Simulation summary

Task: estimate the r²SCAN result for Sr4Rh7P6 (Im-3m).
Answer: G 55.1 GPa, Young's modulus E 139 GPa, Poisson ratio (ν) 0.26, ρ 6.91 g/cm³, bulk modulus 95.6 GPa and universal elastic anisotropy (A_U) 0.91

Q: What does r2SCAN+rVV10 give for C9H6EuN3O7 (P-1)?
A: The G is 12.7 GPa, the Young's modulus E is 32.9 GPa, the Poisson ratio (ν) is 0.30, the ρ is 2.59 g/cm³, the bulk modulus is 20.9 GPa and the universal elastic anisotropy (A_U) is 4.1.

Q: What does r²SCAN give for Ga7Ca11 (Fm-3m)?
A: The G is 23.4 GPa, the Young's modulus E is 57.7 GPa, the Poisson ratio (ν) is 0.23, the ρ is 3.00 g/cm³, the bulk modulus is 35.8 GPa and the universal elastic anisotropy (A_U) is 0.05.

Q: What does r²SCAN give for AlPd4Si (Pmc2_1)?
A: The G is 48 GPa and the Young's modulus E is 132 GPa.

Task: estimate the r2SCAN+U+rVV10 result for Bi2FeO(SeO3)2Cl3 (P21/m).
Answer: G 24.6 GPa, Young's modulus E 63.1 GPa, Poisson ratio (ν) 0.28, ρ 5.66 g/cm³, bulk modulus 45.3 GPa and universal elastic anisotropy (A_U) 1.1

Q: What does r2SCAN+rVV10 give for Al2ScSe4 (P-3m1)?
A: The G is 17 GPa and the Young's modulus E is 45 GPa.

Q: What does r²SCAN give for AlPt2MgSr2 (Ibam)?
A: The G is 20.1 GPa, the Young's modulus E is 53.5 GPa, the Poisson ratio (ν) is 0.33, the ρ is 7.10 g/cm³, the bulk modulus is 51.2 GPa and the universal elastic anisotropy (A_U) is 1.2.

Task: estimate the r²SCAN result for BiSnLa (Cmcm).
Answer: G 33 GPa and Young's modulus E 83 GPa